First-principles data

Formula, Symmetry, Theory, Result
silver gold germanide (Ag3Au2Ge), Imma, r2SCAN, cell volume V 429.6 Å³; number of atoms in the cell 24
iridium tin telluride (IrSnTe), P2_1/c, SevenNet-l3i5 (machine-learned potential), cell volume V (12 atoms) 284.0 Å³; volume per atom 23.67 Å³